Computed values

| crystal | space group | functional | lattice vibrational entropy at 50 K [J/(mol K)] | lattice vibrational entropy at 100 K [J/(mol K)] | lattice vibrational entropy at 200 K [J/(mol K)] | lattice vibrational entropy at 298 K [J/(mol K)] | lattice vibrational entropy at 600 K [J/(mol K)] | lattice vibrational entropy at 1000 K [J/(mol K)] |
|---|---|---|---|---|---|---|---|---|
| Cs2B6H6 | Fm-3m | r2SCAN | 46 | 98 | 168 | 225 | 371 | 511 |
| Nd4S3Br6 | C2/c | r2SCAN+rVV10 | 86 | 216 | 400 | 521 | 744 | 907 |